Computed values

Ta3Co5 (space group Cmcm)
functional: DFT (r2SCAN)
energy above the convex hull: 47 meV atom⁻¹
E_coh: 6.05 eV atom⁻¹
density of states at the Fermi energy: 0.52 per eV per atom
Sommerfeld parameter γ from the bare DOS at EF: 9.84 mJ/(mol K²)
calculated density: 13.06 g/cm^3
E_form (SOC): -0.117 eV atom⁻¹

CuS2F (space group C2221)
functional: r2SCAN+rVV10
constant-volume heat capacity at 50 K: 21.6 J/(mol K)
constant-volume heat capacity at 100 K: 50.0 J/(mol K)
constant-volume heat capacity at 200 K: 77.2 J/(mol K)
constant-volume heat capacity at 298 K: 87.2 J/(mol K)
constant-volume heat capacity at 600 K: 96.0 J/(mol K)
constant-volume heat capacity at 1000 K: 98.4 J/(mol K)

PdGa3 (space group Pnma)
functional: DFT (r2SCAN)
energy above the convex hull: 58 meV atom⁻¹
E_coh: 3.44 eV atom⁻¹
density of states at the Fermi energy: 0.29 per eV per atom
Sommerfeld parameter γ from the bare DOS at EF: 2.76 mJ/(mol K²)
calculated density: 7.91 g/cm^3

Sc3Cu4Sn2 (space group P-62m)
functional: DFT (r2SCAN)
energy above the convex hull: 101 meV atom⁻¹
E_coh: 4.19 eV atom⁻¹
density of states at the Fermi energy: 0.61 per eV per atom
Sommerfeld parameter γ from the bare DOS at EF: 13.05 mJ/(mol K²)
calculated density: 6.49 g/cm^3
E_form (SOC): -0.391 eV atom⁻¹

CaPb3F8 (space group Pm-3m)
functional: DFT-PBEsol
average high-frequency dielectric constant: 3.161
linear CTE α_avg (300 K): 22.99 ×10⁻⁶ K⁻¹
mean Gruneisen parameter ⟨γ⟩ (300 K): 2.273
CP(T = 300 K): 292.1 J/(mol K)
S_298.15: 398.8 J/(mol K)
long-wavelength refractive index n∞ averaged over polarisation directions: 1.778

BaMg2Ag4Al (space group R-3m)
functional: DFT (r2SCAN)
energy above the convex hull: 111 meV atom⁻¹
E_coh: 2.71 eV atom⁻¹
density of states at the Fermi energy: 0.53 per eV per atom
Sommerfeld parameter γ from the bare DOS at EF: 10.08 mJ/(mol K²)
calculated density: 5.85 g/cm^3

Zr4RhGe (space group I422)
functional: DFT (r2SCAN)
energy above the convex hull: 36 meV atom⁻¹
E_coh: 6.01 eV atom⁻¹
density of states at the Fermi energy: 0.81 per eV per atom
Sommerfeld parameter γ from the bare DOS at EF: 11.46 mJ/(mol K²)
calculated density: 7.55 g/cm^3

SrCaGaGeN (space group P2_1/m)
functional: DFT (r2SCAN)
constant-volume heat capacity at 50 K: 33.5 J/(mol K)
constant-volume heat capacity at 100 K: 72.0 J/(mol K)
constant-volume heat capacity at 200 K: 102.5 J/(mol K)
constant-volume heat capacity at 298 K: 112.5 J/(mol K)
constant-volume heat capacity at 600 K: 121.5 J/(mol K)
constant-volume heat capacity at 1000 K: 123.5 J/(mol K)

CsYbCoS3 (space group Cmcm)
functional: r2SCAN+rVV10
energy above the convex hull: 0.0 meV atom⁻¹
E_coh: 4.36 eV atom⁻¹
density of states at the Fermi energy: 0.51 per eV per atom
Sommerfeld parameter γ from the bare DOS at EF: 7.20 mJ/(mol K²)
calculated density: 4.96 g/cm^3
E_form (SOC): -1.503 eV atom⁻¹

Mo3Cr2MnB4 (space group Amm2)
functional: DFT (r2SCAN)
energy above the convex hull: 59 meV atom⁻¹
E_coh: 5.57 eV atom⁻¹
density of states at the Fermi energy: 0.44 per eV per atom
Sommerfeld parameter γ from the bare DOS at EF: 10.5 mJ/(mol K²)
calculated density: 7.95 g/cm^3

LiAsN2 (space group I-42d)
functional: r2SCAN, harmonic, at constant volume
lattice specific heat at 298 K in the harmonic approximation (r2SCAN): 66.4 J/(mol K)

amorphous Cu31Zr27Zn26Si16
functional: DFT (r2SCAN)
remark: a learned potential made the glass; some cells are partly ordered
DOS at EF: 0.46 per eV per atom
γ_band: 1.3 ×10⁻⁴ k_B/K per atom

Pb2NdAl3O8 (space group Pn-3m)
functional: DFT (r2SCAN)
vibrational entropy S_vib at T = 50 K: 41 J/(mol K)
vibrational entropy S_vib at T = 100 K: 105 J/(mol K)
vibrational entropy S_vib at T = 200 K: 223 J/(mol K)
vibrational entropy S_vib at T = 298 K: 318 J/(mol K)
vibrational entropy S_vib at T = 600 K: 524 J/(mol K)
vibrational entropy S_vib at T = 1000 K: 692 J/(mol K)

Ta4Nb (space group P-1)
functional: PBEsol+DMFT
coefficient of the T-linear term in the electronic heat capacity: 17.705 mJ/(mol K²)

Zr2Pd4Cu3 (space group C2/m)
functional: DFT (r2SCAN)
energy above the convex hull: 79 meV atom⁻¹
E_coh: 4.89 eV atom⁻¹
density of states at the Fermi energy: 0.46 per eV per atom
Sommerfeld parameter γ from the bare DOS at EF: 9.72 mJ/(mol K²)
calculated density: 9.75 g/cm^3

SnS (space group P-1)
functional: r2SCAN+rVV10
vibrational entropy S_vib at T = 50 K: 13.6 J/(mol K)
vibrational entropy S_vib at T = 100 K: 32.6 J/(mol K)
vibrational entropy S_vib at T = 200 K: 60.4 J/(mol K)
vibrational entropy S_vib at T = 298 K: 79.0 J/(mol K)
vibrational entropy S_vib at T = 600 K: 112.8 J/(mol K)
vibrational entropy S_vib at T = 1000 K: 138.2 J/(mol K)
lab value: SnS (orthorhombic, Pnma): standard entropy 77 J/(mol K) (298 K)

YbSiTe3 (space group R-3)
functional: r2SCAN+rVV10
energy above the convex hull: 55 meV atom⁻¹
E_coh: 3.68 eV atom⁻¹
density of states at the Fermi energy: 0.68 per eV per atom
Sommerfeld parameter γ from the bare DOS at EF: 8.05 mJ/(mol K²)
calculated density: 6.05 g/cm^3
E_form (SOC): -0.777 eV atom⁻¹

GaAl2N3 (space group Cm)
functional: DFT (r2SCAN)
constant-volume heat capacity at 50 K: 4.8 J/(mol K)
constant-volume heat capacity at 100 K: 24.0 J/(mol K)
constant-volume heat capacity at 200 K: 64.2 J/(mol K)
constant-volume heat capacity at 298 K: 94.2 J/(mol K)
constant-volume heat capacity at 600 K: 131.4 J/(mol K)
constant-volume heat capacity at 1000 K: 142.8 J/(mol K)

BaPt2Zn3 (space group Cmcm)
functional: DFT (r2SCAN)
energy above the convex hull: 0.0 meV atom⁻¹
E_coh: 3.63 eV atom⁻¹
density of states at the Fermi energy: 0.42 per eV per atom
Sommerfeld parameter γ from the bare DOS at EF: 6.00 mJ/(mol K²)
calculated density: 10.11 g/cm^3
E_form (SOC): -0.646 eV atom⁻¹

ScZrZn (space group I4mm)
functional: DFT (r2SCAN)
energy above the convex hull: 49 meV atom⁻¹
E_coh: 3.95 eV atom⁻¹
density of states at the Fermi energy: 1.13 per eV per atom
Sommerfeld parameter γ from the bare DOS at EF: 7.95 mJ/(mol K²)
calculated density: 5.49 g/cm^3

Mn(SeO4)2 (space group C2/m)
functional: r2SCAN+rVV10
constant-volume heat capacity at 50 K: 38 J/(mol K)
constant-volume heat capacity at 100 K: 85 J/(mol K)
constant-volume heat capacity at 200 K: 153 J/(mol K)
constant-volume heat capacity at 298 K: 195 J/(mol K)
constant-volume heat capacity at 600 K: 246 J/(mol K)
constant-volume heat capacity at 1000 K: 263 J/(mol K)

La2Pd4AgAl3 (space group P-4m2)
functional: DFT (r2SCAN)
energy above the convex hull: 48 meV atom⁻¹
E_coh: 4.56 eV atom⁻¹
density of states at the Fermi energy: 0.55 per eV per atom
Sommerfeld parameter γ from the bare DOS at EF: 13.0 mJ/(mol K²)
calculated density: 7.38 g/cm^3

Ti3Nb4Mo2 (space group C2/m)
functional: DFT (r2SCAN)
energy above the convex hull: 58 meV atom⁻¹
E_coh: 5.68 eV atom⁻¹
density of states at the Fermi energy: 1.08 per eV per atom
Sommerfeld parameter γ from the bare DOS at EF: 22.95 mJ/(mol K²)
calculated density: 7.66 g/cm^3

Ca7Mg (space group Fm-3m)
functional: DFT (r2SCAN)
energy above the convex hull: 47 meV atom⁻¹
E_coh: 2.01 eV atom⁻¹
density of states at the Fermi energy: 1.16 per eV per atom
Sommerfeld parameter γ from the bare DOS at EF: 21.84 mJ/(mol K²)
calculated density: 1.57 g/cm^3